{"formula": "Cr₃GaN", "sg": "P4̄m2, tetragonal", "case": "(111) slab", "xc": "r2SCAN meta-GGA", "surface energy [J/m2]": 1.78}
{"formula": "Rb₃GdSc₂O₆", "sg": "C2/m, monoclinic", "case": "(001) slab", "xc": "r2SCAN meta-GGA", "surface energy [J/m2]": 0.54}
{"formula": "MgZnAlO₂(BO₃)", "sg": "Pmc2₁, orthorhombic", "case": "(100) slab", "xc": "r2SCAN meta-GGA", "remark": "may be polar", "surface energy [J/m2]": 1.84}
{"formula": "Mn₂MoF₇", "sg": "C2, monoclinic", "case": "(100) slab", "xc": "r²SCAN+U", "surface energy [J/m2]": 0.48}
{"formula": "HfTa₂Te₆", "sg": "P3̄1m, trigonal", "case": "(0001) slab", "xc": "r²SCAN+D4", "surface energy [J/m2]": 0.15}
{"formula": "Zr2VTe4", "sg": "C2/m", "case": "(110) surface, 11.2 Å film", "xc": "DFT (PBEsol)", "surface energy [J/m2]": 0.83}
{"formula": "NaIrS2", "sg": "P-3m1", "case": "(10-10) surface, 12.6 Å film", "xc": "SCAN", "remark": "doubtful: it includes the strain energy of another functional's geometry", "surface energy [J/m2]": 0.93}
{"formula": "YInO₃ (yttrium indium oxide)", "sg": "P6₃cm, hexagonal", "case": "(101̄0) slab", "xc": "r2SCAN meta-GGA", "surface energy [J/m2]": 1.23}